Computed values

r2SCAN gives Ba6IrIn2 (P21/c) a mean Bader basin volume (Ba) of 39.4 Å³, a mean Bader basin volume (Ir) of 39.5 Å³ and a mean Bader basin volume (In) of 69.4 Å³.

r2SCAN+U gives Lu2CuO4 (I4/mmm) a computed band gap of 1.10 eV.

r2SCAN shifted to the HSE06 gap gives CaV2O6 (calcium metavanadate) (C2/c) a refractive index at long wavelengths of 1.90, an electronic permittivity of 3.62, a refractive index at 589 nm of 1.96, a birefringence at long wavelengths of 0.086, a birefringence at 589 nm of 0.087 and a Abbe number of 22.

r2SCAN gives TlLuNb6Cl18 (R3) a nearest neighbours (Nb–Cl) of 2.45 Å, a nearest neighbours (Lu–Cl) of 2.58 Å and a nearest neighbours (Tl–Cl) of 3.45 Å.